Calculated properties

hexagonal AgBaAs (space group P63/mmc); r2SCAN+rVV10; √⟨u_c²⟩ of Ba at 298 K 0.099 Å; rms thermal displacement of Ba atoms normal to the c axis at 298 K 0.100 Å; √⟨u_c²⟩ of Ag at 298 K 0.119 Å; rms thermal displacement of Ag atoms normal to the c axis at 298 K 0.103 Å; √⟨u_c²⟩ of As at 298 K 0.127 Å; rms thermal displacement of As atoms normal to the c axis at 298 K 0.084 Å
Bi4GeTe6S (space group P-3m1); r2SCAN+rVV10; √⟨u_c²⟩ of S at 298 K 0.113 Å; rms thermal displacement of S atoms normal to the c axis at 298 K 0.117 Å
orthorhombic NdLiGeO4 (space group Pbcn); r2SCAN meta-GGA; RMS atomic displacement (Ge, a axis, 298 K) 0.056 Å; RMS atomic displacement (Ge, b axis, 298 K) 0.065 Å; √⟨u_c²⟩ of Ge at 298 K 0.064 Å; RMS atomic displacement (O, a axis, 298 K) 0.081 Å; RMS atomic displacement (O, b axis, 298 K) 0.086 Å; √⟨u_c²⟩ of O at 298 K 0.080 Å
tetragonal AlHg2AgS4 (space group I-42m); r2SCAN meta-GGA; √⟨u_c²⟩ of Ag at 298 K 0.189 Å; rms thermal displacement of Ag atoms normal to the c axis at 298 K 0.184 Å; √⟨u_c²⟩ of Hg at 298 K 0.186 Å; rms thermal displacement of Hg atoms normal to the c axis at 298 K 0.181 Å; √⟨u_c²⟩ of Al at 298 K 0.105 Å; rms thermal displacement of Al atoms normal to the c axis at 298 K 0.111 Å
tetragonal strontium copper borate (space group I-42m); r2SCAN meta-GGA; √⟨u_c²⟩ of Sr at 298 K 0.099 Å; rms thermal displacement of Sr atoms normal to the c axis at 298 K 0.092 Å; √⟨u_c²⟩ of Cu at 298 K 0.154 Å; rms thermal displacement of Cu atoms normal to the c axis at 298 K 0.071 Å; √⟨u_c²⟩ of B at 298 K 0.127 Å; rms thermal displacement of B atoms normal to the c axis at 298 K 0.073 Å
tetragonal ZnCaF4 (space group I41/a); r2SCAN meta-GGA; √⟨u_c²⟩ of Ca at 298 K 0.088 Å; rms thermal displacement of Ca atoms normal to the c axis at 298 K 0.101 Å; √⟨u_c²⟩ of Zn at 298 K 0.131 Å; rms thermal displacement of Zn atoms normal to the c axis at 298 K 0.099 Å; √⟨u_c²⟩ of F at 298 K 0.120 Å; rms thermal displacement of F atoms normal to the c axis at 298 K 0.136 Å
monoclinic BiLa3O3 (space group C2/m); r2SCAN meta-GGA; RMS atomic displacement (La, a axis, 298 K) 0.087 Å; RMS atomic displacement (La, b axis, 298 K) 0.078 Å; √⟨u_c²⟩ of La at 298 K 0.087 Å; RMS atomic displacement (Bi, a axis, 298 K) 0.095 Å; RMS atomic displacement (Bi, b axis, 298 K) 0.087 Å; √⟨u_c²⟩ of Bi at 298 K 0.095 Å
rhombohedral gadolinium chromium borate (space group R32); r2SCAN+U; √⟨u_c²⟩ of O at 298 K 0.090 Å; rms thermal displacement of O atoms normal to the c axis at 298 K 0.076 Å
alpha-calcium chromite; r2SCAN+U; RMS atomic displacement (Ca, a axis, 298 K) 0.084 Å; RMS atomic displacement (Ca, b axis, 298 K) 0.063 Å; √⟨u_c²⟩ of Ca at 298 K 0.079 Å; RMS atomic displacement (Cr, a axis, 298 K) 0.055 Å; RMS atomic displacement (Cr, b axis, 298 K) 0.061 Å; √⟨u_c²⟩ of Cr at 298 K 0.053 Å
hexagonal In2Cs3Br9 (space group P63/mmc); r2SCAN+rVV10; √⟨u_c²⟩ of Cs at 298 K 0.189 Å; rms thermal displacement of Cs atoms normal to the c axis at 298 K 0.176 Å; √⟨u_c²⟩ of In at 298 K 0.141 Å; rms thermal displacement of In atoms normal to the c axis at 298 K 0.143 Å; √⟨u_c²⟩ of Br at 298 K 0.172 Å; rms thermal displacement of Br atoms normal to the c axis at 298 K 0.162 Å
monoclinic Mg3Ag2F8 (space group C2/m); r2SCAN meta-GGA; RMS atomic displacement (Ag, a axis, 298 K) 0.112 Å; RMS atomic displacement (Ag, b axis, 298 K) 0.138 Å; √⟨u_c²⟩ of Ag at 298 K 0.136 Å; RMS atomic displacement (Mg, a axis, 298 K) 0.116 Å; RMS atomic displacement (Mg, b axis, 298 K) 0.097 Å; √⟨u_c²⟩ of Mg at 298 K 0.096 Å
YCu2ScTe4 (space group P2/m); r2SCAN+rVV10; RMS atomic displacement (Y, a axis, 298 K) 0.110 Å; RMS atomic displacement (Y, b axis, 298 K) 0.098 Å; √⟨u_c²⟩ of Y at 298 K 0.102 Å; RMS atomic displacement (Cu, a axis, 298 K) 0.130 Å; RMS atomic displacement (Cu, b axis, 298 K) 0.125 Å; √⟨u_c²⟩ of Cu at 298 K 0.126 Å
hexagonal AlMgLa3S7 (space group P63); r2SCAN meta-GGA; √⟨u_c²⟩ of S at 298 K 0.096 Å; rms thermal displacement of S atoms normal to the c axis at 298 K 0.092 Å
NaBaAlS3 (space group Pnma); r2SCAN meta-GGA; RMS atomic displacement (Al, a axis, 298 K) 0.101 Å; RMS atomic displacement (Al, b axis, 298 K) 0.104 Å; √⟨u_c²⟩ of Al at 298 K 0.111 Å; RMS atomic displacement (S, a axis, 298 K) 0.113 Å; RMS atomic displacement (S, b axis, 298 K) 0.110 Å; √⟨u_c²⟩ of S at 298 K 0.125 Å
fibrous red phosphorus (P); r2SCAN+rVV10; RMS atomic displacement (P, a axis, 298 K) 0.135 Å; RMS atomic displacement (P, b axis, 298 K) 0.116 Å; √⟨u_c²⟩ of P at 298 K 0.132 Å
monoclinic manganese dihydrogen pyrophosphate (space group C2/c); r2SCAN+U; RMS atomic displacement (P, a axis, 298 K) 0.080 Å; RMS atomic displacement (P, b axis, 298 K) 0.077 Å; √⟨u_c²⟩ of P at 298 K 0.087 Å; RMS atomic displacement (O, a axis, 298 K) 0.111 Å; RMS atomic displacement (O, b axis, 298 K) 0.096 Å; √⟨u_c²⟩ of O at 298 K 0.116 Å
orthorhombic AlScSr2O5 (space group Cmc21); r2SCAN meta-GGA; RMS atomic displacement (Sr, a axis, 298 K) 0.068 Å; RMS atomic displacement (Sr, b axis, 298 K) 0.086 Å; √⟨u_c²⟩ of Sr at 298 K 0.089 Å; RMS atomic displacement (Sc, a axis, 298 K) 0.062 Å; RMS atomic displacement (Sc, b axis, 298 K) 0.072 Å; √⟨u_c²⟩ of Sc at 298 K 0.076 Å
monoclinic gadolinium sesquichloride (space group C2/m); r2SCAN+rVV10; RMS atomic displacement (Gd, a axis, 298 K) 0.102 Å; RMS atomic displacement (Gd, b axis, 298 K) 0.093 Å; √⟨u_c²⟩ of Gd at 298 K 0.104 Å; RMS atomic displacement (Cl, a axis, 298 K) 0.111 Å; RMS atomic displacement (Cl, b axis, 298 K) 0.118 Å; √⟨u_c²⟩ of Cl at 298 K 0.112 Å
trigonal FeLaTeO6 (space group P-31c); r2SCAN+U; √⟨u_c²⟩ of O at 298 K 0.091 Å; rms thermal displacement of O atoms normal to the c axis at 298 K 0.087 Å
ZnMnCrS4 (space group Imma); r2SCAN meta-GGA; RMS atomic displacement (Zn, a axis, 298 K) 0.096 Å; RMS atomic displacement (Zn, b axis, 298 K) 0.094 Å; √⟨u_c²⟩ of Zn at 298 K 0.095 Å; RMS atomic displacement (Mn, a axis, 298 K) 0.084 Å; RMS atomic displacement (Mn, b axis, 298 K) 0.088 Å; √⟨u_c²⟩ of Mn at 298 K 0.089 Å
tetragonal AlInZnTe4 (space group I-4); r2SCAN+rVV10; √⟨u_c²⟩ of Te at 298 K 0.116 Å; rms thermal displacement of Te atoms normal to the c axis at 298 K 0.117 Å
trigonal Ca10As6O24Se (space group P-3); r2SCAN meta-GGA; √⟨u_c²⟩ of Se at 298 K 0.120 Å; rms thermal displacement of Se atoms normal to the c axis at 298 K 0.096 Å
hexagonal Cu2Th (space group P6/mmm); r2SCAN meta-GGA; √⟨u_c²⟩ of Th at 298 K 0.086 Å; rms thermal displacement of Th atoms normal to the c axis at 298 K 0.094 Å; √⟨u_c²⟩ of Cu at 298 K 0.127 Å; rms thermal displacement of Cu atoms normal to the c axis at 298 K 0.089 Å
CaMn(BO3)2 (space group R-3); r2SCAN+U; √⟨u_c²⟩ of O at 298 K 0.090 Å; rms thermal displacement of O atoms normal to the c axis at 298 K 0.070 Å